DFT results

compound	theory	remark	result
a-Ge0.18Te0.82	r2SCAN+rVV10	a learned potential made the glass; this method failed its lab check; its conductivities tend to be low	kAF (T = 300 K) 0.127 W m⁻¹ K⁻¹; thermal diffusivity α at 300 K 0.112 mm²/s
HfNi2Ga in contact with SiGe (001)	r2SCAN meta-GGA	-	interfacial energy σ 0.55 J/m^2